First-principles data

Formula; Symmetry; Method; Total spin moment [μB per formula unit]
Ti7GeNb8Sb8O48; P1; r2SCANh; 0.00
CoFeB8; #10; r2SCAN; 1.5